Calculated properties

formula	space group	functional	interband ε2 (0.5 eV)	interband ε2 (0.75 eV)	interband ε2 (1 eV)	interband ε2 (1.25 eV)	interband ε2 (1.5 eV)	interband ε2 (2 eV)
TiHf3C2As2	No. 156	r²SCAN	17	11	9.6	11	13	14